Simulation summary

Compound & Space group & Theory & E(VB) − E(VB−1) [eV] \\
\hline
(H3O)SO3F & #62 & r²SCAN+rVV10 & 0.00 \\